Simulation summary

| Crystal | Space group | System | Method | Remark | Substitution energy [eV] |
|---|---|---|---|---|---|
| LaRh₂Zn₅ intermetallic | Immm | Ga substitutional on Zn (9-fold site), 1-in-20 replacement | GGA-PBEsol | - | -0.46 |
| Cd2GeAs4 | Pnma | Sb substituting for Ge, 1 in 4 | SevenNet-l3i5 (machine-learned potential) | - | 0.49 |
| Ti₃C₂O | C2/m | Mo substitutional on Ti (site 1 of 2), 1-in-18 replacement | PET-MAD-S 1.6 (machine-learned potential) | - | 2.34 |
| strontium magnesium zinc germanide (SrMg₂Zn₂Ge₂) | R3̄m | Ga substitutional on Ge, 1-in-8 replacement | r²SCAN | doubtful: it includes the strain energy of another functional's geometry | -0.05 |
| Cu₂AgPS₄ | Pmn2₁ | Ti substitutional on P, 1-in-4 replacement | LDA | doubtful: it includes the strain energy of another functional's geometry | -2.21 |
| Ruddlesden-Popper ZrBa₂O₄ | - | Pb substitutional on Zr, 1-in-5 replacement | SevenNet-l3i5 (machine-learned potential) | - | 7.46 |
| zirconium tantalum carbide (ZrTa₄C₅) | I4/mmm | W substitutional on Ta (site 2 of 2), 1-in-20 replacement | r2SCAN+SOC | doubtful: it includes the strain energy of another functional's geometry | 1.96 |
| ordered Sc₀.₈₇₅Al₀.₁₂₅N | Pmmm | P substitutional on N (site 1 of 4), 1-in-16 replacement | r²SCAN | - | 3.17 |
| strontium iridium gallium germanide (Sr₂Ir₂GaGe) | P4mm | In substitutional on Ge, 1-in-4 replacement | GGA-PBEsol | - | 1.04 |
| Zn2TiO4 | P4322 | Ag substituting for Zn (6-fold site), 1 in 8 | GGA-PBEsol | - | 3.53 |
| PtCu₃Al₃ intermetallic | R3m | Hg substitutional on Al (next to 9 Al and 3 Pt), 1-in-12 replacement | GAM | doubtful: it includes the strain energy of another functional's geometry | 2.30 |
| 4H-Ag | P63/mmc | Ca substituting for Ag (site 2 of 2), 1 in 36 | r2SCAN+D3(BJ) | doubtful | -0.58 |
| famatinite-type In₀.₂₅Ga₀.₇₅P | I4̄2m | Cd substitutional on In, 1-in-4 replacement | MACE-MPA-0 (machine-learned potential) | - | 0.12 |
| alpha-Ti₂O₃ | - | C substitutional on O, 1-in-24 replacement | MACE-MPA-0 (machine-learned potential) | - | 4.34 |
| Zr3GaN | Cmcm | O substituting for N, 1 in 6 | LDA | doubtful: it includes the strain energy of another functional's geometry | -1.46 |
| titanium vanadium nitride (Ti₅VN₃) | Cmmm | O substitutional on N (site 4 of 4), 1-in-12 replacement | r²SCAN | - | -1.49 |
| MoOBr4 | I4 | Cl substituting for O, 1 in 5 | LDA | doubtful: it includes the strain energy of another functional's geometry | 2.19 |
| AgAl | R-3m | Ga substituting for Al (next to 3 Ag and 9 Al), 1 in 16 | HSE | - | 0.09 |
| CsSiP2O7F | P21 | Ge substituting for P (site 2 of 2), 1 in 8 | PET-OMat-S (machine-learned potential) | - | 3.85 |
| ordered Sn₀.₃Ge₀.₆Si₀.₁ | Cm | Al substitutional on Sn (site 1 of 3), 1-in-9 replacement | HSE | - | 0.23 |
| YPt₅Pd₂ intermetallic | Pbam | Cu substitutional on Pd, 1-in-8 replacement | mBEEF | doubtful: it includes the strain energy of another functional's geometry | -0.03 |
| W2Ru5Co | Amm2 | Ta substituting for W (site 1 of 2), 1 in 8 | GGA-PBEsol | - | -0.34 |
| nickel rhodium sulfide (NiRh₂S₄) | I4₁/amd | Bi substitutional on Ni, 1-in-4 replacement | HSE | - | 1.07 |
| Zr3Ta2C5 | C2/m | Hf substituting for Ta, 1 in 6 | optB88-vdW | doubtful: it includes the strain energy of another functional's geometry | -0.74 |